* lanthanum zinc antimonide (LaZnSb₂) (space group P4/nmm, no. 129): r²SCAN+rVV10 unit cell volume 209.0 Å³, number of atoms in the cell 8
* strontium indium gallium oxide (Sr₂InGaO₅) (space group Cmc2₁, no. 36): r²SCAN conventional cell volume (Z = 4) 491.4 Å³
* Cr₃TeSe₈ (space group P-3m1, no. 164): rev-vdW-DF2 cell volume 260.1 Å³, number of formula units Z 1, volume per atom 21.68 Å³
* V2Ga2C (space group P63/mmc): r²SCAN conventional cell volume 130.6 Å³, number of atoms in the cell 10, volume per atom 13.06 Å³